First-principles data

Task: estimate the r²SCAN result for MgCoNi (space group Imma).
Answer: nearest-neighbour Co–Co distance 2.33 Å, shortest Co–Ni distance 2.41 Å and shortest Mg–Ni distance 2.77 Å

Q: What does r²SCAN give for Cs4CmO5 (space group I4)?
A: The Cm-site μ_spin magnitude (incl. SO coupling) is 4.34 μ_B, the O spin moment magnitude (with SOC) is 0.23 μ_B and the total spin magnetic moment with spin-orbit coupling is 3.83 μB per formula unit.

Q: What does r2SCAN+rVV10 give for CsHg2Br (space group P2_1/m)?
A: The distance to the convex hull is 153 meV atom⁻¹, the E_coh is 1.81 eV atom⁻¹, the volumetric mass density is 6.85 g/cm^3 and the energy of formation including the spin-orbit interaction is -0.845 eV atom⁻¹.

Q: What does r²SCAN give for TlCdAlF6 (space group Imma)?
A: The distance to the convex hull is 12 meV atom⁻¹, the E_coh is 4.33 eV atom⁻¹, the volumetric mass density is 5.71 g/cm^3 and the energy of formation including the spin-orbit interaction is -2.971 eV atom⁻¹.